formula	space group	functional	phonon-limited resistivity at 300 K along the best direction in r2SCAN [μΩ cm]	ratio of the highest to the lowest resistivity by direction in r2SCAN	phonon-limited resistivity at 77 K by Ziman's formula in r2SCAN [μΩ cm]	rise of the phonon-limited resistivity with temperature at 300 K in r2SCAN [% per K]	Drude lifetime of the electrons at 300 K in r2SCAN [fs]	plasma energy in r2SCAN [eV]
MgSc5O8	R-3m	r2SCAN	72.27	1.03	4.37	0.462	12.6	2.30